Calculated properties

Q: What does r²SCAN+rVV10 give for cubic KCd₂InCl₆ (Fm3̄m)?
A: The D_calc is 3.59 g/cm^3, the energy above the lowest-energy combination of other phases is 64 meV/atom and the cohesion energy is 2.89 eV atom⁻¹.

Task: estimate the DFT-r2SCAN result for AgFeTiS4 (Imma).
Answer: D_calc 4.15 g/cm^3, energy above the lowest-energy combination of other phases 70 meV/atom and cohesion energy 4.26 eV atom⁻¹

When Zr2InC (P63/mmc) is measured, the density is 7.1 g/cm³ (theoretical density from lattice parameters).
Task: estimate the DFT-r2SCAN result for Zr₂InC MAX phase (P6₃/mmc).
Answer: D_calc 6.98 g/cm^3, energy above the lowest-energy combination of other phases -36 meV/atom, cohesion energy 6.18 eV atom⁻¹ and N(EF) 0.26 per eV per atom

Task: estimate the DFT-r2SCAN result for tetragonal ordered LiI₀.₅Cl₀.₅ (P4̄m2).
Answer: D_calc 2.80 g/cm^3, energy above the lowest-energy combination of other phases 32 meV/atom and cohesion energy 3.13 eV atom⁻¹

Q: What does DFT-r2SCAN give for rhombohedral BaPtH₆ (R3̄m)?
A: The D_calc is 5.88 g/cm^3 and the cohesion energy is 3.27 eV atom⁻¹.

Task: estimate the DFT-r2SCAN result for CsOs(PO4)2 (C2/m).
Answer: D_calc 4.52 g/cm^3, energy above the lowest-energy combination of other phases -7 meV/atom and cohesion energy 5.21 eV atom⁻¹

Task: estimate the r²SCAN+D4 result for rhombohedral ThTeF₂ (R3m).
Answer: D_calc 8.03 g/cm^3 and energy above the lowest-energy combination of other phases 31 meV/atom

Task: estimate the DFT-r2SCAN result for tetragonal SmMgSb (I4/mmm).
Answer: D_calc 6.33 g/cm^3, energy above the lowest-energy combination of other phases 46 meV/atom and N(EF) 0.34 per eV per atom

Q: What does DFT-r2SCAN give for PaAl4 (P4/mmm)?
A: The D_calc is 5.77 g/cm^3, the energy above the lowest-energy combination of other phases is 72 meV/atom, the cohesion energy is 4.30 eV atom⁻¹ and the N(EF) is 1.02 per eV per atom.

Q: What does DFT-r2SCAN give for cubic K₂UTcO₆ (Fm3̄m)?
A: The D_calc is 6.16 g/cm^3 and the energy above the lowest-energy combination of other phases is -20 meV/atom.

Task: estimate the r²SCAN+rVV10 result for monoclinic CaNb₂N₄ (P2/c).
Answer: D_calc 4.86 g/cm^3, energy above the lowest-energy combination of other phases 10 meV/atom and cohesion energy 6.25 eV atom⁻¹

Task: estimate the r²SCAN+rVV10 result for tetragonal KAcSn₂O₆ (I4̄2m).
Answer: D_calc 7.41 g/cm^3, energy above the lowest-energy combination of other phases -15 meV/atom and cohesion energy 5.32 eV atom⁻¹

Q: What does DFT-r2SCAN give for CaRh3Ge2 (Imma)?
A: The D_calc is 8.08 g/cm^3, the cohesion energy is 5.13 eV atom⁻¹ and the N(EF) is 0.36 per eV per atom.

Task: estimate the r²SCAN+D4 result for triclinic C₅H₂NBr₃Cl₂ (P1) (non-spin-polarized).
Answer: D_calc 2.54 g/cm^3

Task: estimate the DFT-r2SCAN result for orthorhombic ZrTa₂Si₆ (C222).
Answer: D_calc 7.62 g/cm^3, energy above the lowest-energy combination of other phases 50 meV/atom, cohesion energy 5.99 eV atom⁻¹ and N(EF) 0.20 per eV per atom

Q: What does DFT-r2SCAN give for tetragonal MgRhH (P4/mmm)?
A: The D_calc is 6.44 g/cm^3, the energy above the lowest-energy combination of other phases is -30 meV/atom, the cohesion energy is 3.62 eV atom⁻¹ and the N(EF) is 0.24 per eV per atom.

Q: What does DFT-r2SCAN give for trigonal LuRu₂C₂ (P3̄m1)?
A: The D_calc is 10.65 g/cm^3, the energy above the lowest-energy combination of other phases is 75 meV/atom, the cohesion energy is 6.63 eV atom⁻¹ and the N(EF) is 0.56 per eV per atom.

Task: estimate the DFT-PBE result for KTlO2 (R-3m).
Answer: D_calc 6.97 g/cm^3 and cohesion energy 3.30 eV atom⁻¹

Task: estimate the DFT-r2SCAN result for cubic KNb₃O₃ (Pm3̄m).
Answer: D_calc 6.71 g/cm^3, energy above the lowest-energy combination of other phases 703 meV/atom, cohesion energy 5.38 eV atom⁻¹ and N(EF) 0.56 per eV per atom

Task: estimate the DFT-r2SCAN result for half-Heusler LiMgBi.
Answer: D_calc 5.16 g/cm^3, energy above the lowest-energy combination of other phases 180 meV/atom and cohesion energy 2.22 eV atom⁻¹

As measured, LiMn2O4 (Fd-3m) has a density of 4.2 g/cm³ (spinel, theoretical (X-ray) density).
Task: estimate the DFT-PBE result for LiMn2O4 (Fd-3m).
Answer: D_calc 4.19 g/cm^3 and cohesion energy 4.92 eV atom⁻¹

Q: What does DFT-r2SCAN give for tetragonal VMn₂CoSb₂ (P4̄m2)?
A: The D_calc is 7.20 g/cm^3, the energy above the lowest-energy combination of other phases is 68 meV/atom, the cohesion energy is 3.66 eV atom⁻¹ and the N(EF) is 0.45 per eV per atom.

Task: estimate the DFT-r2SCAN result for cubic AgCu₃Co₄O₁₂ (Im3̄).
Answer: D_calc 6.84 g/cm^3, energy above the lowest-energy combination of other phases 72 meV/atom, cohesion energy 4.25 eV atom⁻¹ and N(EF) 0.64 per eV per atom

Q: What does DFT-r2SCAN give for orthorhombic EuNiIr (Cmcm)?
A: The D_calc is 13.04 g/cm^3, the energy above the lowest-energy combination of other phases is 44 meV/atom, the cohesion energy is 5.04 eV atom⁻¹ and the N(EF) is 1.06 per eV per atom.